First-principles data

Au2S in Pn-3m | PBE | unit cell volume: 151.9 Å³ | number of formula units Z: 2 | volume per atom: 25.31 Å³
B2 Bi1 H1 O5 in P1, triclinic | r2SCAN | volume of the unit cell (9 atoms): 85.86 Å³
PbSe in Pm-3m | SevenNet-l3i5 (machine-learned potential) | unit cell volume: 53.75 Å³ | number of formula units Z: 1 | volume per atom: 26.88 Å³
L12 Pt3Ni in Pm-3m | PBE (remark: not the ground state) | unit-cell volume: 58.18 Å³ | number of formula units Z: 1
Y2SiSe in C2/c | r2SCAN | cell volume: 793.6 Å³ | number of formula units Z: 8
HfAuAg in P4/nmm | r2SCAN | conventional cell volume: 112.1 Å³ | number of formula units Z: 2
Co1 Fe1 Si2 Sr1 in I-4m2, tetragonal | HISS | volume of the unit cell (Z = 2): 166.6 Å³ | volume per atom: 16.66 Å³
Ba1 O6 Sc2 Zr1 in I-42m, tetragonal | SevenNet-l3i5 (machine-learned potential) | volume of the conventional unit cell: 265.7 Å³ | number of atoms in the cell: 20 | volume per atom: 13.28 Å³